Computed values

HSE gives RhAuRb₂Cl₆ (space group Fm-3m, No. 225) a calculated minimum direct band gap of 1.69 eV.
HSE06+D3 predicts that Pb2TeI2 (space group R-3m) has a calculated minimum direct band gap of 1.91 eV, a density ρ of 7.10 g/cc and an E_compound − E_competing phases of 12 meV atom⁻¹.
HSE gives Sn₃As₄ (space group P-43m, No. 215) a calculated minimum direct band gap of 1.20 eV.
HSE predicts that GaAlHfS5 (space group P-3m1) has a calculated minimum direct band gap of 1.75 eV.
PBE0 predicts that SrLu2Al2O7 (space group I4/mmm) has a calculated minimum direct band gap of 7.04 eV and a density ρ of 7.71 g/cc.
HSE gives LiHfON (space group P4/mmm) a calculated minimum direct band gap of 0.75 eV, a calculated Eg (with SOC) of 0.64 eV, a density ρ of 8.74 g/cc and an E_compound − E_competing phases of 45 meV atom⁻¹.
HSE predicts that Na₂MgC₂O₆ (space group R-3, No. 148) has a calculated minimum direct band gap of 6.73 eV.
HSE gives Lu₂RbAsS₂ (space group P-3m1, No. 164) a calculated minimum direct band gap of 2.45 eV.
r2SCAN+U predicts that MnTcO3 (space group R-3) has a calculated minimum direct band gap of 0.90 eV.
HSE gives Cu₃NaTe₂ (space group R-3m, No. 166) a calculated minimum direct band gap of 1.03 eV, a density ρ of 6.15 g/cc and an E_compound − E_competing phases of 26 meV atom⁻¹.
r²SCAN gives Cr3F8 (space group Immm) a calculated minimum direct band gap of 0.77 eV.
HSE gives α-HC(NH2)2SnI3 (space group Amm2) a calculated minimum direct band gap of 1.06 eV.